Simulation summary

Calculations on In2Ga2AlN5 (R3m, #160) with DFT (LDA) yield a unit-cell volume (hexagonal axes, 30 atoms) of 306.1 Å³ and a volume per atom of 10.20 Å³. With CHGNet 0.3.0 (machine-learned potential), we obtain for Pt3Fe (R-3m, #166) a unit cell volume (hexagonal axes, Z = 3) of 176.3 Å³.